Computed values

Q: What does DFT-r2SCAN give for trigonal Pb2BaP2 in P-3m1?
A: The formation energy is -0.63 eV/atom.

Task: estimate the DFT-r2SCAN result for cubic Li2NaN in Fm-3m.
Answer: formation energy -0.04 eV/atom

Q: What does r²SCAN+rVV10 give for rhombohedral NbKS2 in R-3m?
A: The formation energy is -1.43 eV/atom.

Q: What does DFT-PBE give for trigonal InPdAu2 in P3m1 (remark: doubtful: it includes the strain energy of another functional's geometry)?
A: The formation energy is -0.06 eV/atom.

Task: estimate the DFT-HSE06 result for monoclinic CuNbBa3As4 in P21/m.
Answer: formation energy -0.99 eV/atom

Task: estimate the DFT-PBEsol result for ZrIn3N4 in Pm-3m.
Answer: formation energy -0.25 eV/atom

Task: estimate the DFT-r2SCAN result for rhombohedral MgGeO2 in R-3m.
Answer: formation energy -1.70 eV/atom

Q: What does DFT-r2SCAN give for Co6PdPt in Pmma?
A: The formation energy is -0.05 eV/atom.